| Crystal | Symmetry | Method | Remark | Result |
|---|---|---|---|---|
| CuAg₇ | P4/mmm | r2SCAN+rVV10 | - | unit cell volume 130.2 Å³; number of atoms in the cell 8 |
| monoclinic Ba₂BiSbO₆ | - | r²SCAN | - | volume of the unit cell 314.4 Å³; number of formula units Z 2; volume per atom 15.72 Å³ |
| ScAgGe | P-62m | PET-MAD-S 1.6 (machine-learned potential) | - | volume of the conventional unit cell 165.0 Å³; number of formula units Z 3; volume per atom 18.34 Å³ |
| Be2GaAlSbAsTe2 | P21 | r2SCAN+rVV10 | - | cell volume (Z = 2) 384.0 Å³ |
| Ta₃MoRh₂Co₂ | Fmm2 | GAM | - | cell volume V (32 atoms) 473.0 Å³ |
| Pb₄SeSTe₂ | P4/mmm | DFT-LDA | - | unit cell volume 235.9 Å³; number of formula units Z 1 |
| ReNi₇ | Fm3̄m | r²SCAN | doubtful | cell volume V 353.5 Å³; number of atoms in the cell 32 |
| ZrTiSe₄ | P4̄m2 | r²SCAN | - | volume of the conventional unit cell 137.0 Å³; number of formula units Z 1 |